Calculated properties

crystal; symmetry; theory; remark; E_f [eV per atom]
Cs2CaSnBr6; P21/c, No. 14; HSEsol; -; -1.72
ordered Cs0.5Na0.5Pd2As2; Amm2, No. 38; r2SCAN; -; -0.51
Dy3Hg3Sn2; Cmcm; r2SCAN; -; -0.64
CsK2CoO2; I4/mmm; r2SCAN; -; -1.22
Ca5NiCd4; P-1, No. 2; r2SCAN; -; -0.25
Al2(BO3)F3; R32, No. 155; r2SCAN; -; -3.08
Cr2SeSBr; Pnma, No. 62; r2SCAN; -; -0.92
BaCdBiAs; I4/mmm, No. 139; r²SCAN+rVV10; -; -0.79
lutetium oxyfluoride (LuOF); F-43m, No. 216; HSE06; -; -3.89
Zr2MnAl3; P63/mmc, No. 194; r2SCAN; -; -0.54
InTiAlP3; P3m1, No. 156; PBEsol; -; -0.33
Nd2PdO4; I4/mmm; r2SCAN; -; -2.77
K2LaBiTe4; R-3m, No. 166; HSE06+D3; -; -1.19
ordered Hg0.4Mg0.5Zn0.1S0.4Te0.6; Pm, No. 6; r2SCAN; doubtful: it includes the strain energy of another functional's geometry; -0.69
silver orthovanadate (Ag3VO4); Fdd2, No. 43; r2SCAN; -; -1.18
Ni4Ag5Sn3; P3m1; MACE-MPA-0 (machine-learned potential); -; 0.04
KBa2InTe4; I-42m, No. 121; PBE; -; -1.21
Mn4NiBi4; P63/mmc, No. 194; r2SCAN; -; 0.02
Rb2KAuSe2; R3m, No. 160; PBEsol; -; -0.91
GaSn8Ge; I-4; r2SCAN; -; 0.16
Mo3Ag; Pm-3m, No. 221; PET-OMat-S (machine-learned potential); -; 0.41
Mo2AuGeC; P3m1, No. 156; PBE; -; 0.02
SrLuNi8B2; P6/mmm, No. 191; r2SCAN; -; -0.33
Ca3O2(OH)2; P63mc, No. 186; r²SCAN+rVV10; -; -2.58